DFT results

Q: What does WC give for Cr2Mn3In in P4/mmm?
A: The calculated VBM–CBM gap is 0.00 eV.

Q: What does r2SCAN meta-GGA give for Ti4Pd3Zn2 in P-3m1?
A: The saturation magnetization is 0.14 T and the spin polarization at the Fermi level is 1 %.